Computed values

We ran PBE on Ge1 Li2 O3 (Cmc21) and found that its elastic stiffness c33 is 127 GPa, its elastic stiffness c44 is 50.6 GPa and its elastic stiffness c66 is 35.8 GPa. When Ca2 O6 Sc1 Ta1 (P4/mmm) is calculated with SOGGA, the elastic stiffness c33 is 373.7 GPa, the elastic stiffness c44 is 70.42 GPa, the ν (Hill average) is 0.268, the longitudinal wave speed c_L in a polycrystal is 7.470 km s⁻¹, the shear sound speed (polycrystalline) is 4.203 km s⁻¹ and the Debye temperature Θ_D from the average sound velocity is 595.7 K. We ran PBEsol on Au1 La1 Pd1 Ti2 (I4mm) and found that its elastic stiffness c33 is 121.5 GPa, its elastic stiffness c44 is 27.12 GPa, its ν (Hill average) is 0.397, its longitudinal wave speed c_L in a polycrystal is 4.039 km s⁻¹, its shear sound speed (polycrystalline) is 1.667 km s⁻¹ and its Debye temperature Θ_D from the average sound velocity is 203.9 K. We ran PBEsol on Hf1 N2 O1 Zr1 (I4mm) and found that its elastic stiffness c33 is 276.9 GPa, its elastic stiffness c44 is 18.73 GPa, its ν (Hill average) is 0.383, its longitudinal wave speed c_L in a polycrystal is 5.990 km s⁻¹, its shear sound speed (polycrystalline) is 2.608 km s⁻¹ and its Debye temperature Θ_D from the average sound velocity is 338.6 K. We ran PBEsol on beta-HfB2O5 and found that its elastic stiffness c33 is 444 GPa, its elastic stiffness c44 is 151 GPa and its elastic stiffness c66 is 132 GPa. We ran HSE06 on Ba1 In1 N1 (P4/nmm) and found that its elastic stiffness c33 is 133.7 GPa, its elastic stiffness c44 is 24.52 GPa, its ν (Hill average) is 0.288, its longitudinal wave speed c_L in a polycrystal is 3.706 km s⁻¹, its shear sound speed (polycrystalline) is 2.022 km s⁻¹ and its Debye temperature Θ_D from the average sound velocity is 233.0 K. When Na1 O8 W2 Y1 (I-4) is calculated with PBEsol, the elastic stiffness c33 is 129.0 GPa, the elastic stiffness c44 is 24.85 GPa, the ν (Hill average) is 0.343, the longitudinal wave speed c_L in a polycrystal is 4.232 km s⁻¹, the shear sound speed (polycrystalline) is 2.067 km s⁻¹ and the Debye temperature Θ_D from the average sound velocity is 298.1 K. We ran PBEsol on Ba2PdCu (R3m) and found that its elastic stiffness c33 is 22.63 GPa, its elastic stiffness c44 is 3.14 GPa, its ν (Hill average) is 0.329, its longitudinal wave speed c_L in a polycrystal is 2.344 km s⁻¹, its shear sound speed (polycrystalline) is 1.184 km s⁻¹ and its Debye temperature Θ_D from the average sound velocity is 121.0 K.